Q: What does r2SCAN+rVV10 give for CsYP₂S₇ (space group P2₁/c, No. 14)?
A: The energy above the ground-state hull is 0.0 meV per atom, the cohesive energy per atom is 4.16 eV atom⁻¹ and the ρ$_{calc}$ is 3.01 g/cm^3.

Task: estimate the DFT (r2SCAN) result for V4SiTe4S4 (space group F-43m).
Answer: energy above the ground-state hull 69 meV per atom, cohesive energy per atom 4.19 eV atom⁻¹, ρ$_{calc}$ 4.72 g/cm^3 and heat of formation with spin-orbit effects included -0.778 eV atom⁻¹

Task: estimate the DFT (r2SCAN) result for NaInTa(PO$_{4}$)$_{3}$ (space group R3c, No. 161).
Answer: energy above the ground-state hull 21 meV per atom, cohesive energy per atom 5.61 eV atom⁻¹, ρ$_{calc}$ 4.07 g/cm^3 and heat of formation with spin-orbit effects included -2.511 eV atom⁻¹

Task: estimate the r2SCAN+U result for ZnNiPtO4 (space group Imma).
Answer: energy above the ground-state hull 0.0 meV per atom, ρ$_{calc}$ 8.29 g/cm^3 and heat of formation with spin-orbit effects included -1.212 eV atom⁻¹

Q: What does DFT (r2SCAN) give for Cu$_{5}$O$_{2}$(AsO$_{4}$)$_{2}$ (space group P$\bar{1}$, No. 2)?
A: The energy above the ground-state hull is 15 meV per atom, the cohesive energy per atom is 4.14 eV atom⁻¹ and the ρ$_{calc}$ is 5.32 g/cm^3.

Task: estimate the r2SCAN+rVV10 result for Na$_{3}$Sr$_{3}$SbP$_{2}$ (space group P$\bar{6}$2m, No. 189).
Answer: energy above the ground-state hull 20 meV per atom, cohesive energy per atom 3.11 eV atom⁻¹, ρ$_{calc}$ 3.53 g/cm^3 and heat of formation with spin-orbit effects included -0.988 eV atom⁻¹

Q: What does r2SCAN+rVV10 give for SrIn2P2 (space group P63/mmc)?
A: The energy above the ground-state hull is 0.0 meV per atom, the cohesive energy per atom is 3.65 eV atom⁻¹ and the ρ$_{calc}$ is 4.83 g/cm^3.

Q: What does r2SCAN+rVV10 give for potassium gallium selenide (KGaSe$_{3}$) (space group P1, No. 1)?
A: The energy above the ground-state hull is 34 meV per atom, the cohesive energy per atom is 3.28 eV atom⁻¹ and the ρ$_{calc}$ is 3.96 g/cm^3.

Q: What does DFT (r2SCAN) give for NaAg3F6 (space group Amm2)?
A: The energy above the ground-state hull is 44 meV per atom, the cohesive energy per atom is 3.08 eV atom⁻¹ and the ρ$_{calc}$ is 4.94 g/cm^3.

Q: What does r2SCAN+rVV10 give for cesium protactinium tin telluride (Cs$_{3}$PaSn$_{2}$Te$_{6}$) (space group C2/m, No. 12)?
A: The energy above the ground-state hull is 0.0 meV per atom, the cohesive energy per atom is 3.55 eV atom⁻¹, the ρ$_{calc}$ is 5.62 g/cm^3 and the heat of formation with spin-orbit effects included is -0.956 eV atom⁻¹.

Q: What does r2SCAN+rVV10 give for RbSnICl$_{2}$ (space group P2$_{1}$/m, No. 11)?
A: The energy above the ground-state hull is 15 meV per atom, the cohesive energy per atom is 3.13 eV atom⁻¹, the ρ$_{calc}$ is 3.83 g/cm^3 and the heat of formation with spin-orbit effects included is -1.447 eV atom⁻¹.

Task: estimate the r2SCAN+rVV10 result for C$_{6}$H$_{6}$CuIN$_{2}$O (space group P2$_{1}$/c, No. 14).
Answer: energy above the ground-state hull 186 meV per atom, cohesive energy per atom 4.80 eV atom⁻¹, ρ$_{calc}$ 2.52 g/cm^3 and heat of formation with spin-orbit effects included -0.191 eV atom⁻¹

Task: estimate the DFT (r2SCAN) result for AcSc(BO$_{3}$)$_{2}$ (space group R$\bar{3}$, No. 148).
Answer: energy above the ground-state hull 9 meV per atom, cohesive energy per atom 7.01 eV atom⁻¹, ρ$_{calc}$ 5.27 g/cm^3 and heat of formation with spin-orbit effects included -3.310 eV atom⁻¹

Task: estimate the DFT (r2SCAN) result for sodium silver chloride (Na$_{3}$Ag$_{5}$Cl$_{8}$) (space group R$\bar{3}$m, No. 166).
Answer: energy above the ground-state hull 6 meV per atom, cohesive energy per atom 2.93 eV atom⁻¹ and ρ$_{calc}$ 4.28 g/cm^3

Task: estimate the DFT (r2SCAN) result for K$_{5}$HF$_{4}$ (space group R$\bar{3}$m, No. 166).
Answer: energy above the ground-state hull 3 meV per atom, cohesive energy per atom 3.41 eV atom⁻¹ and ρ$_{calc}$ 2.34 g/cm^3

Q: What does r2SCAN+rVV10 give for alpha-GeSe (space group Pnma)?
A: The energy above the ground-state hull is 29 meV per atom, the cohesive energy per atom is 3.59 eV atom⁻¹ and the ρ$_{calc}$ is 5.32 g/cm^3.
As measured, GeSe (Pnma) has a cohesive energy of 642 kJ/mol (heats of formation) and a density of 5.6 g/cm³ (orthorhombic, 298 K).